First-principles data

At the r²SCAN level, Ag16Hg7RhSi8O32 (Cmm2) shows a conventional cell volume of 1810 Å³ and a number of formula units Z of 2.